* ZrS (I4₁md), Zr-site W (WZr), sublattice concentration 1/18: rev-vdW-DF2 calculated E_LUMO − E_HOMO 0.000 eV
* SnPb₇S₆Se₂ (P2/m), neutral Se monovacancy (VSe), 32-atom host supercell: SCAN+rVV10 calculated E_LUMO − E_HOMO 0.177 eV